Within r²SCAN, Mg5Zn3 [No. 193] is found to have a states at the Fermi level per eV per atom of its element (Zn 3d) of 0.003.
Within r²SCAN, HfGa2Al [P4/mmm] is found to have a states at Fermi level with spin-orbit coupling of 0.38 per eV per atom.
Within HSE06+SOC, Al4SbAs3 [No. 215] is found to have a undoped Seebeck coefficient with scattering by density of states (600 K) of -945 μV/K and a undoped Seebeck coefficient with scattering by density of states (900 K) of -645 μV/K.
Holes in KH2PO4 [No. 2] was studied in HSE06+SOC (remark: The holes are so heavy that they may hop rather than move in bands, which the calculation assumes), where its Seebeck coefficient at 300 K (doping 1e+18 per cm³) equals 733 μV/K, its Seebeck coefficient at 300 K (doping 1e+19 per cm³) equals 535 μV/K, its Seebeck coefficient at 300 K (doping 1e+20 per cm³) equals 336 μV/K and its Seebeck coefficient at 300 K (doping 1e+21 per cm³) equals 128 μV/K.
The (10-10) surface of K2Fe4O7 [P-31m] was studied in r2SCAN+U, where its adsorption energy of H on an anion equals -0.67 eV.
Within HSE06+SOC, the AlAs/In0.375Al0.4375Ga0.1875P interface grown on GaAs(001) is found to have a hole barrier from the first layer into the second of 0.139 eV, a computed first layer's gap of 1.971 eV and a computed second layer's gap of 2.107 eV.
melt-quenched amorphous Al–Ca–Si–O–N (28.9 at.% Al, 8.5 at.% Ca, 7.1 at.% Si, 34.4 at.% O and 21.1 at.% N) was studied in r2SCAN+rVV10 (remark: a learned potential made the glass), where its density equals 3.01 g/cm³.
RhPtAl2 [No. 139] was studied in PBEsol, where its lowest optical phonon at the zone centre (negative if imaginary) equals 56.20 cm⁻¹.
Mg3TeO6 [No. 148] (absolute temperature 600 K) was studied in r²SCAN, where its frequency below which heat is carried (50%) equals 82 cm-1 and its frequency below which heat is carried (90%) equals 207 cm-1.
C54 NbSi2 was studied in MACE-MPA-0 (machine-learned potential), where its lowest optical phonon at the zone centre (negative if imaginary) equals 176.4 cm⁻¹.
Within HSE06, the complex formed by substitutional carbon on the oxygen site and substitutional fluorine on the oxygen site in bixbyite In2O3 [No. 206] is found to have a net spin moment (charge +3) of 0 μB, a net spin moment (charge +1) of 0 μB and a net spin moment (charge -1) of 0 μB.
Within r²SCAN, Sr2Au3P [Fmmm] is found to have an electrons per atom (filled shells, Au 5d) of 9.8, a band centre from the Fermi level (filled shells, Au 5d) of -4.86 eV, an electrons per atom (filled shells, P 3p) of 4.4 and a band centre from the Fermi level (filled shells, P 3p) of -3.26 eV.
Within r2SCAN+U, CuRu3O12 [No. 161] is found to have a volume of 18.6 Å³/atom.
A thallium vacancy in TlAlSiO4 [No. 62] was studied in HSE06 (remark: further charges may be stable), where its transition level above valence band (0/-1) equals 0.82 eV and its transition level below conduction band (0/-1) equals 4.00 eV.
Within PBEsol, Sn3Ge12Si [No. 160] ((0001) in-plane biaxial strain of +1.6%) is found to have a mean in-plane stress, positive in tension of 2.104 GPa.
amorphous Pb50Ba35Bi15 oxide was studied in r2SCAN+rVV10 (remark: a learned potential made the glass), where its mean Born charge (Ba) equals 2.75 e, its mean Born charge (Bi) equals 2.97 e, its mean Born charge (O) equals -2.44 e and its mean Born charge (Pb) equals 2.41 e.